formula, symmetry, functional, result
Na5MnI8, Cmmm, r2SCAN+U+rVV10, hole mass (along b) 3.6 m_e; hole mass (along a) 11 m_e; hole mass (along c) 31 m_e
Cs3LiCr2Br9, P-3m1, r2SCAN+U+rVV10, hole mass (in the ab plane) 1.9 m_e; hole mass (along c) 3.1 m_e